First-principles data

Compound; Space group; Method; Result
Y2C2Se; C2/c; r²SCAN; "ħω_p 1.95 eV; square root of the mean-square Fermi velocity 3.17 ×10⁵ m/s; ρ_0λ product 45.5 ×10⁻¹⁶ Ω m²; minimum plasma energy ħω_p 1.06 eV; ħω_p (max) 2.49 eV; resistivity × MFP along the best axis 31.0 ×10⁻¹⁶ Ω m²"
TaNb38O40; P1; r²SCAN; heat of formation -2.21 eV per atom